First-principles data

Calculations on tetragonal AuPd2Y3 (space group P4/mmm) with r2SCAN meta-GGA yield an electronic DOS at the Fermi energy of 0.61 per eV per atom.
Calculations on rhombohedral TaPu6O12 (space group R-3) with r2SCAN meta-GGA (remark: the magnetic order is undecided) yield a largest atomic magnetic moment of 4.19 μB, a magnetisation μ0M of 1.21 T, an absolute spin polarisation at the Fermi level of 100 % and an energy of the lowest non-ferromagnetic order relative to the ferromagnetic state of 9 meV per magnetic atom.
With r2SCAN+U, we obtain for tetragonal CrMn2O6 (space group P4_2/mnm) a modulus of rigidity (G) of 125 GPa and a Young's modulus of elasticity of 321 GPa.
Calculations on monoclinic MoNb10 (space group C2/m) with r2SCAN meta-GGA yield a resistivity–mean free path product along the worst axis of 6.96 ×10⁻¹⁶ Ω m².
Calculations on the (001) facet of orthorhombic TiCu2S4 (space group Imma) (a half-occupied layer of Cu termination above 2 S) with r2SCAN meta-GGA yield a workfunction of 6.00 eV.
With HSE06 + SOC, we obtain for positive charge carriers (holes) in orthorhombic ordered Mg0.25Cd0.75Te (space group Amm2) a Seebeck coefficient S at T = 300 K and doping concentration 1e+18 cm⁻³ of 478 μV K⁻¹, a Seebeck coefficient S at T = 300 K and doping concentration 1e+19 cm⁻³ of 285 μV K⁻¹, a Seebeck coefficient S at T = 300 K and doping concentration 1e+20 cm⁻³ of 118 μV K⁻¹ and a Seebeck coefficient S at T = 300 K and doping concentration 1e+21 cm⁻³ of 31 μV K⁻¹.
Calculations on orthorhombic CuSi (space group Immm) with r2SCAN meta-GGA yield a bare Drude plasma energy of 6.57 eV, a lowest unscreened intraband plasma energy over electric-field directions of 6.30 eV, a negative of the ratio of the real to the imaginary part of the permittivity at 633 nm of 0.30, a solar absorptivity of the opaque material of 34 %, a visible light transmittance of a 10 nm film of 23 % and a hyperbolic bandwidth of 0.00 eV.
Calculations on CeZrPd2Sb2 (space group C2/m) (-1.5% uniaxial strain along [11-20]) with DFT (PBEsol) yield a distance from palladium to the furthest atom in its first coordination sphere of 2.951 Å and a mean transverse strain ε_trans of 0.589 %.